At the r2SCAN level, Co2Fe3Pt3 (space group Immm) shows an occupation n_3d per Fe atom of 6.6, an occupied Fe 3d band center relative to the Fermi level of -3.34 eV, an occupation n_3d per Co atom of 7.7, an occupied Co 3d band center relative to the Fermi level of -2.58 eV, an occupation n_5d per Pt atom of 9.0 and an occupied Pt 5d band center relative to the Fermi level of -3.98 eV.